{"formula": "La3YSe4", "sg": "Cmmm", "xc": "r²SCAN+rVV10", "colour CIELAB (L*)": 63, "colour CIELAB (a*)": 3, "colour CIELAB (b*)": 25, "colour CIELAB (C*)": 25}